Computed values

r2SCAN with HSE06 band edges gives a vacancy on the H sublattice in Ba(ClO3)2·H2O [C2/c, No. 15] a number of singly occupied orbitals in the +1 charge state of 0.00, a number of singly occupied orbitals in the 0 charge state of 1 and a number of singly occupied orbitals in the -1 charge state of 0.00.